Formula & Space group & Theory & Result \\
\hline
Mn$_3$Mg$_2$CuO$_8$ & Cm, monoclinic & r²SCAN & cell volume V 287.6 Å³; number of atoms in the cell 28; volume per atom 10.27 Å³ \\
RhSc$_2$Mg$_3$ & P4/mmm, tetragonal & LAK & unit-cell volume 127.2 Å³; number of atoms in the cell 6 \\
hexagonal SnPt & - & HSE & conventional cell volume (Z = 2) 80.48 Å³; volume per atom 20.12 Å³ \\
Ti$_2$FeMgO$_6$ & P1, triclinic & PBE+U & conventional cell volume (10 atoms) 107.3 Å³ \\
Ru$_4$TaHf$_3$ & P4/mmm, tetragonal & r²SCAN & unit cell volume 132.2 Å³; number of atoms in the cell 8 \\
PbCdAsSb & Cc, monoclinic & SG4 & unit cell volume 518.4 Å³; number of formula units Z 4 \\
CrNb$_8$ & I4/mmm, tetragonal & r²SCAN & conventional cell volume (Z = 2) 311.4 Å³ \\
Tl$_2$H$_2$I$_3$Br & Fmm2, orthorhombic & HSE & unit-cell volume 1096 Å³; number of atoms in the cell 32 \\
AgCuCl$_2$ & P$\bar{4}$m2, tetragonal & MACE-MPA-0 (machine-learned potential) & unit cell volume 95.00 Å³; number of atoms in the cell 4; volume per atom 23.75 Å³ \\
Bi$_2$CdU & P4/mmm, tetragonal & r2SCAN+rVV10 & cell volume 108.5 Å³; number of formula units Z 1; volume per atom 27.13 Å³ \\
SiC & P$\bar{4}$m2, tetragonal & MEAM (force field) & cell volume (Z = 4) 83.34 Å³; volume per atom 10.42 Å³ \\
Ba3InO & Pm-3m & HSE & unit cell volume (5 atoms) 166.6 Å³ \\
Ag$_4$K$_2$Se$_3$ & C2/m, monoclinic & r²SCAN & cell volume V (36 atoms) 903.2 Å³ \\
GdY$_3$P$_4$O$_{16}$ & Cm, monoclinic & r²SCAN & unit cell volume 579.8 Å³; number of formula units Z 2 \\
Tb6ThSe8 & Cmmm & r²SCAN & unit cell volume 766.5 Å³; number of formula units Z 2 \\
1T-SnSe$_2$ & - & rev-vdW-DF2 & unit-cell volume (Z = 1) 78.85 Å³ \\